We ran r²SCAN+rVV10 on silver palladium telluride (AgPd2Te6) in R-3 and found that its volume of the conventional unit cell (hexagonal axes) is 676.1 Å³ and its number of atoms in the cell is 27.